With LDA, we obtain for monoclinic Pt<sub>2</sub>SSe<sub>3</sub> (Cm, #8) a unit cell volume of 226.2 Å³ and a number of formula units Z of 2.
Calculations on trigonal BaLa<sub>2</sub>Au<sub>3</sub>Ge<sub>3</sub> (P3m1, #156) with GGA-PBE yield a unit-cell volume of 231.4 Å³ and a number of atoms in the cell of 9.